According to DFT-r2SCAN, La3PdZn2 [P4/mmm] has a R(450 nm) of 56 %, a R(550 nm) of 56 %, a R(633 nm) of 57 % and a R(650 nm) of 58 %.
According to r2SCAN+rVV10, Ru2I5Cl [Amm2] has a volume per atom of 31.5 A^3/atom.
At the r2SCAN+rVV10 level, the SrAg5(11-21) (P6/mmm)/Ti2O3(01-12) (R-3c) interface shows an interface separation energy of 1.25 J m⁻², a shortest film–substrate distance of 2.51 Å and a contact potential difference Φ(SrAg5) − Φ(Ti2O3) of 0.654 eV.
At the DFT-r2SCAN level, IrMg3Y [P21/m, #11] shows a R(450 nm) of 55 %, a R(550 nm) of 58 %, a R(633 nm) of 62 % and a R(650 nm) of 63 %.
At the DFT-r2SCAN level, CoYLa2Ca [P4/mmm, #123] shows a volume-normalized absorption cross section of a small nanosphere in water (400–700 nm) of 20 μm²/μm³ and a volume-normalized absorption cross section of a small nanosphere in water (700–1350 nm) of 6.5 μm²/μm³.
According to r2SCAN+rVV10, KO2F2 [C2/m, #12] has a net magnetization of 0.00 μB/atom.
At the PET-OMAD-S (machine-learned potential) level, AuAgTa3 [Fmm2, #42] (Fmm2 site ordering) shows a bulk modulus B_0 of 182 GPa.
At the r2SCAN+SOC level, ReK2Rb3O6 [C2/m, #12] shows a magnitude of the valence-band spin splitting of 0.00 meV, an α (VB spin splitting) of 0.00 eV Å, a spin splitting of the conduction band of 0.00 meV and a spin-splitting coefficient α for conduction electrons of 0.00 eV Å.
According to r2SCAN+rVV10, Co(10-10)/ML GeSe (remark: the sheet didn't stay whole) has an unrelaxed W_sep of 3.066 J m⁻², a contact work function of 4.827 eV and a shift of the vacuum level caused by the 2D overlayer of -0.214 eV.
At the r2SCAN+U level, Ti2VO4 [Fdd2] shows a formation energy per atom of -2.83 eV per atom.
According to DFT-r2SCAN, plutonium trichloride [P63/m, #176] has a m_e* of 17.00 m₀.
According to r2SCAN+rVV10, TlCdNpCl6 [P-31c] has an E_above_hull of 88 meV/atom, an E_coh of 3.63 eV per atom, a crystal density of 4.53 g/cc and an E_form (SOC) of -1.756 eV per atom.